When Ir2As2TeSe (P2_1) is calculated with PBEsol, the volume of the unit cell is 222.9 Å³ and the number of formula units Z is 2.
When Ti4C2AsP (P-6m2) is calculated with PBEsol, the volume of the unit cell is 100.5 Å³ and the number of formula units Z is 1.
When bismuth vanadium tetraoxide (BiVO4) (P321) is calculated with PBE, the volume of the unit cell (Z = 3) is 421.2 Å³.
We ran r2SCAN on intermetallic Nb3V8Au (P3m1) and found that its volume of the unit cell (Z = 1) is 179.2 Å³.
We ran SevenNet-l3i5 (machine-learned potential) on Y2Mn4SnSi3 (yttrium manganese tin silicide) (Amm2) and found that its volume of the unit cell (20 atoms) is 335.5 Å³.
When V2B2As (Cmmm) is calculated with PBE, the volume of the unit cell (Z = 2) is 104.7 Å³.
We ran MACE-MPA-0 (machine-learned potential) on intermetallic YAu2 (I4/mmm) and found that its volume of the unit cell is 129.2 Å³ and its number of atoms in the cell is 6.
We ran AM05 on HfTaAg (P4/nmm) and found that its volume of the unit cell is 109.8 Å³, its number of atoms in the cell is 6 and its volume per atom is 18.31 Å³.
We ran PBE on hexaindium heptasulfide (In6S7) (P2_1/m) and found that its volume of the unit cell (26 atoms) is 627.4 Å³.
When K3NaNb4O12 (potassium sodium niobium oxide) (Im-3m) is calculated with r2SCAN+rVV10, the volume of the unit cell is 502.9 Å³ and the number of formula units Z is 2.
When Cu4KAsS4 (P2_1) is calculated with vdW-DF2 (remark: it relaxed far from the starting structure), the volume of the unit cell is 454.2 Å³ and the number of atoms in the cell is 20.
We ran HISS on intermetallic TaNb2 (Cmcm) and found that its volume of the unit cell (12 atoms) is 215.6 Å³.